First-principles data

1. ordered LaSe0.8S0.2 (I4/mmm, no. 139): r2SCAN+rVV10 shear modulus 35.5 GPa, Young's modulus 92.5 GPa, Poisson ratio 0.30, density 6.29 g/cm³, hydrostatic bulk modulus 77.7 GPa, universal anisotropy index 3.5
2. Rb3Tl2Br9 (P-3m1): r2SCAN+rVV10 shear modulus 6.8 GPa, Young's modulus 18.2 GPa, Poisson ratio 0.35, density 4.82 g/cm³, hydrostatic bulk modulus 19.6 GPa, universal anisotropy index 1.8
3. ScYN2 (R-3m, no. 166): r2SCAN shear modulus 140 GPa, Young's modulus 336 GPa, Poisson ratio 0.20, density 5.17 g/cm³, hydrostatic bulk modulus 187 GPa, universal anisotropy index 0.03
4. Ca3MgPt8 (R3m): r2SCAN shear modulus 63.8 GPa, Young's modulus 168 GPa, Poisson ratio 0.32, density 12.9 g/cm³, hydrostatic bulk modulus 154 GPa, universal anisotropy index 0.27
5. Sr4BiAs2 (I-42d): r2SCAN+rVV10 shear modulus 16.6 GPa, Young's modulus 43.3 GPa, Poisson ratio 0.31, density 5.24 g/cm³, hydrostatic bulk modulus 37.3 GPa, universal anisotropy index 1.5
6. FeNiN (P4/mmm, no. 123): r2SCAN shear modulus 92.7 GPa, Young's modulus 241 GPa, Poisson ratio 0.30, density 7.31 g/cm³, hydrostatic bulk modulus 196 GPa, universal anisotropy index 1.1
7. Zn3Sb4O6F6 (I-43m, no. 217): r2SCAN shear modulus 29.8 GPa, Young's modulus 79.7 GPa, Poisson ratio 0.34, density 5.45 g/cm³, hydrostatic bulk modulus 81.3 GPa, universal anisotropy index 0.06
8. Co(BrO4)2·6H2O (P-3m1, no. 164): r2SCAN+rVV10 shear modulus 13.6 GPa, Young's modulus 34.0 GPa, Poisson ratio 0.25, density 2.70 g/cm³, hydrostatic bulk modulus 17.0 GPa, universal anisotropy index 1.9
9. SnGaSb (P63mc, no. 186): r2SCAN+rVV10 shear modulus 30 GPa, Young's modulus 74 GPa
10. Co3Fe5 (Im-3m, no. 229): r2SCAN shear modulus 122 GPa, Young's modulus 306 GPa
11. Au4SrBa8 (C2/m, no. 12): r2SCAN shear modulus 6.5 GPa, Young's modulus 16.8 GPa, Poisson ratio 0.30, density 5.02 g/cm³, hydrostatic bulk modulus 14.0 GPa, universal anisotropy index 0.33
12. Ga3Ni5Ge2 (Cmcm, no. 63): r2SCAN shear modulus 79.2 GPa, Young's modulus 204 GPa, Poisson ratio 0.29, density 8.42 g/cm³, hydrostatic bulk modulus 162 GPa, universal anisotropy index 0.02